K2AcSbTe4 (P2/m, #10) by r2SCAN+rVV10 => centroid of the occupied Sb 5s PDOS (E_VBM = 0) -8.13 eV, Sb 5p orbital occupancy per atom 2.5, Te 5s orbital occupancy per atom 1.8, centroid of the occupied Te 5s PDOS (E_VBM = 0) -9.88 eV, Te 5p orbital occupancy per atom 4.7, centroid of the occupied Te 5p PDOS (E_VBM = 0) -1.30 eV
Tl3OsCl7 (Cm, #8) by r2SCAN+rVV10 => centroid of the occupied Cl 3p PDOS (E_VBM = 0) -3.36 eV
Cs2Ag2PuTe4 (C2/m) by r2SCAN+rVV10 => centroid of the occupied Pu 5f PDOS (E_VBM = 0) -1.34 eV, Te 5s orbital occupancy per atom 1.7, centroid of the occupied Te 5s PDOS (E_VBM = 0) -10.60 eV, Te 5p orbital occupancy per atom 4.7, centroid of the occupied Te 5p PDOS (E_VBM = 0) -1.90 eV
La2CuGaSe5 (Cmc2_1, #36) by r2SCAN+rVV10 => centroid of the occupied Ga 4s PDOS (E_VBM = 0) -7.35 eV, Ga 4p orbital occupancy per atom 1.7, Se 4p orbital occupancy per atom 4.6, centroid of the occupied Se 4p PDOS (E_VBM = 0) -2.64 eV
Rb2LiSbCl6 (Fm-3m, #225) by r2SCAN+rVV10 => centroid of the occupied Cl 3p PDOS (E_VBM = 0) -2.48 eV
CsNaUCl6 (P-31c) by r2SCAN+U => centroid of the occupied Cl 3p PDOS (E_VBM = 0) -2.31 eV
Cs3Pb2I5Br2 (I4/mmm, #139) by r2SCAN+rVV10 => centroid of the occupied I 5p PDOS (E_VBM = 0) -1.75 eV, Br 4p orbital occupancy per atom 5.6, centroid of the occupied Br 4p PDOS (E_VBM = 0) -1.81 eV